Simulation summary

According to r2SCAN+rVV10 with HSE06 band edges, S vacancy in DyPSe3S in P-1 (in the growth that favours it most) (remark: further charges may be stable) has a defect formation energy E^f for a mid-gap Fermi level of 1.25 eV. At the r2SCAN level, CaAg2ZrF8 in Pmmm, No. 47 shows an electron effective mass along the b axis of 0.58 m0, a me* along c of 0.74 m0 and an electron effective mass along the a axis of 0.76 m0. According to r2SCAN, YNi2Si2 in I4/mmm, No. 139 (spin-orbit: if heavy) has a r2SCAN resistivity of a square wire of width 8 nm at 300 K, including any spin-orbit correction of 19.4 μΩ-cm. According to r2SCAN, the (101) facet of BeP2 in P41212, No. 92 (BeP termination above P) has a surface energy per unit area of 1.28 J/m^2. According to PET-OMAD-S+D3(BJ) (machine-learned potential), AgHg2GaTe4 in I-42m, No. 121 (-2.4% biaxial strain in the (001) plane) (remark: without LO-TO splitting) has a highest phonon wavenumber at q = 0 (without LO–TO splitting) of 206 cm⁻¹. According to r2SCAN+U, BaCaCrF7 in P2/c has a heat of formation of -3.81 eV per atom. According to PET-OMAD-S (machine-learned potential), In4N2PAs in Pm, No. 6 (+4.5% shear strain between [010] and [001]) has a minimum optical phonon frequency ω_min at the Γ point (imaginary modes negative) of 39.94 cm⁻¹. According to r2SCAN, Ba2PbF8 in Cm has a Ba 5p electron count per atom (filled states) of 5.9, a centroid of the occupied Ba 5p PDOS (E_VBM = 0) of -8.33 eV, a Pb 6s electron count per atom (filled states) of 0.8, a centroid of the occupied Pb 6s PDOS (E_VBM = 0) of -6.36 eV, a Pb 6p electron count per atom (filled states) of 0.7 and a centroid of the occupied Pb 6p PDOS (E_VBM = 0) of -3.30 eV.